First-principles data

Calculations on Cs2FeO4 in Pnma, orthorhombic with r2SCAN+U yield a highest phonon frequency ω_max of 888 cm-1, a highest zone-center longitudinal optical phonon frequency of 888 cm-1, a ⟨ω_ph⟩ of 288 cm-1, a Debye temperature θ_D from the average phonon frequency of 552 K, a largest gap in the vibrational density of states (VDOS) of 478 cm-1 and a phonon zero-point energy E_ZP of 53.6 meV per atom.